Calculated properties

crystal	symmetry	method	result
KYS$_{2}$	No. 166	r2SCAN	volume of the conventional unit cell (hexagonal axes) 310.5 Å³; number of formula units Z 3
CaY2Se4	Fd-3m	r2SCAN+rVV10	volume of the conventional unit cell (56 atoms) 1699 Å³
CdMgS$_{2}$	No. 31	vdW-DF3-opt1	volume of the conventional unit cell 189.8 Å³; number of atoms in the cell 8
Cu2GeSe3	Cc	PBEsol	volume of the conventional unit cell 510.7 Å³; number of formula units Z 4; volume per atom 21.28 Å³
Au2Zn2In	P4/mbm	r2SCAN	volume of the conventional unit cell (Z = 2) 179.3 Å³
Fe$_{5}$Ga	No. 65	N12	volume of the conventional unit cell (12 atoms) 135.7 Å³
ScPO4	I-4	PBE+D3(BJ)-ATM	volume of the conventional unit cell (12 atoms) 243.5 Å³; volume per atom 20.30 Å³
Mg$_{2}$CdSe$_{2}$Te	No. 36	optB86b-vdW	volume of the conventional unit cell (24 atoms) 703.9 Å³
SnGe$_{2}$Si$_{3}$N$_{8}$	No. 5	PBEsol	volume of the conventional unit cell (28 atoms) 308.1 Å³; volume per atom 11.00 Å³
LuMn$_{2}$Sb$_{2}$	No. 164	PET-OMat-S (machine-learned potential)	volume of the conventional unit cell (5 atoms) 119.4 Å³; volume per atom 23.87 Å³
In$_{3}$AlP$_{2}$As$_{2}$	No. 160	HSE06	volume of the conventional unit cell (hexagonal axes) 615.4 Å³; number of atoms in the cell 24; volume per atom 25.64 Å³
rhombohedral Bi	R-3m	r2SCAN	volume of the conventional unit cell (hexagonal axes, 6 atoms) 220.3 Å³